First-principles data

formula  space group  theory  remark  magnetic moment per formula unit [μB]
FeSeSN3Cl2  P-1, #2  HSE06  another spin order may be lower  3.00
CoNi2Cu2  P-3m1, #164  r²SCAN  -  3.2
ScZr2TcGe2  Immm, #71  r²SCAN  -  0.00
In2MoS2  P-6m2, #187  vdW-DF-cx  -  0.00
NbMnSb2  P-3m1, #164  r²SCAN+rVV10  -  3.82
Mg2PdAgGeSb  Pmm2, #25  r²SCAN+rVV10  -  0.00
MnPS3  C2/m, #12  r²SCANh  in its own antiferromagnetic order  0.00
MgCoNiIn  F-43m, #216  HSE06  other calculations of this phase find no net moment  1.63
Heusler Ru2FeSn  -  r²SCAN  -  4.35
Cs2HgCdCl6  Fm-3m  r²SCAN+rVV10  -  0.00
Lu3Ni7B2  P63/mmc, #194  r²SCAN  -  0.00
Ba4CuN3  P2/c, #13  r²SCAN  -  0.00
NaSrAgC4  R3m, #160  r²SCAN  -  0.00
Cu2CoHfSe4  I-42m  HSE06  -  0.00
Fe2CoNiB4  Pm, #6  PBEsol  another spin order may be lower  1.14
Ba2ZnUTe5  Cmc21, #36  r²SCAN+rVV10  -  0.00